Calculated properties

Q: What does DFT-PBEsol give for HfW2VO8 [P2/m]?
A: The cell volume V is 135.9 Å³ and the number of atoms in the cell is 12.

Task: estimate the optB86b-vdW+U result for CdHg2Te3 [Cmc21].
Answer: cell volume 853.8 Å³ and number of formula units Z 4

Q: What does DFT (r2SCAN) give for LaNi2AsN [Cmcm]?
A: The unit cell volume (20 atoms) is 291.4 Å³.

Task: estimate the DFT-PBEsol result for NaCl-type SnSe.
Answer: unit cell volume 209.9 Å³ and number of formula units Z 4

Q: What does MACE-MPA-0+D3(BJ) (machine-learned potential) give for trigonal SbI3?
A: The volume of the unit cell (hexagonal axes) is 952.5 Å³ and the number of formula units Z is 6.

Q: What does DFT-PBEsol give for Cd2MgZn3S6 [Pm]?
A: The cell volume V is 258.8 Å³ and the number of formula units Z is 1.

Task: estimate the hybrid DFT (HSE06) result for Ta2Fe3Mn [R-3m].
Answer: cell volume V (hexagonal axes, Z = 3) 258.7 Å³

Q: What does DFT (r2SCAN) give for Ag2GaBO4 [I-4]?
A: The volume of the unit cell is 179.8 Å³ and the number of formula units Z is 2.

Task: estimate the DFT (r2SCAN) result for Ba2Zn3 [Cmcm].
Answer: unit-cell volume 633.6 Å³ and number of atoms in the cell 20

Q: What does DFT (r2SCAN) give for Ni2FeGa [P4/mmm]?
A: The cell volume (Z = 1) is 46.60 Å³.

Task: estimate the r2SCAN+rVV10 result for LiNbN2 [Fdd2].
Answer: cell volume 322.2 Å³ and number of formula units Z 8

Q: What does r2SCAN+rVV10 give for PdNb2S5 [C2/m]?
A: The unit cell volume is 601.6 Å³ and the number of atoms in the cell is 32.

Q: What does Stillinger-Weber (force field) give for Hg4SeS3 [Amm2]?
A: The unit cell volume (16 atoms) is 444.7 Å³ and the volume per atom is 27.80 Å³.

Task: estimate the DFT (r2SCAN) result for W2Be3Si [R-3m].
Answer: conventional cell volume (hexagonal axes) 196.4 Å³, number of formula units Z 3 and volume per atom 10.91 Å³

Q: What does PET-MAD-S 1.6 (machine-learned potential) give for Au4N3Cl3 [C2]?
A: The volume of the conventional unit cell is 360.2 Å³ and the number of atoms in the cell is 20.

Task: estimate the PET-MAD-S 1.6 (machine-learned potential) result for LaCuSe [P4/nmm].
Answer: volume of the conventional unit cell 152.2 Å³, number of atoms in the cell 6 and volume per atom 25.37 Å³

Q: What does B3LYP give for GaPbIO6 [P312]?
A: The unit cell volume (Z = 1) is 129.3 Å³.

Q: What does PET-OMat-S (machine-learned potential) give for InAlN2 [I-42d]?
A: The unit cell volume is 209.0 Å³ and the number of atoms in the cell is 16.

Q: What does DFT (r2SCAN) give for GdHg2F8 [I-42m]?
A: The unit-cell volume (Z = 2) is 330.4 Å³.

Q: What does DFT (r2SCAN) give for Pt4AlGa3Ge4 [P-43m]?
A: The unit cell volume is 211.4 Å³ and the number of atoms in the cell is 12.

Q: What does DFT (r2SCAN) give for RbSe3Cl [R3m]?
A: The volume of the conventional unit cell (hexagonal axes) is 509.4 Å³ and the number of atoms in the cell is 15.

Task: estimate the SevenNet-l3i5 (machine-learned potential) result for Ti2MnCo6As6 [R-3].
Answer: unit-cell volume (hexagonal axes) 650.2 Å³, number of formula units Z 3 and volume per atom 14.45 Å³

Task: estimate the WC result for LaH2F [P6/mmm].
Answer: unit cell volume 68.67 Å³, number of formula units Z 1 and volume per atom 17.17 Å³

Task: estimate the r2SCAN+rVV10 result for VBO4 [I-4].
Answer: volume of the conventional unit cell (Z = 2) 159.1 Å³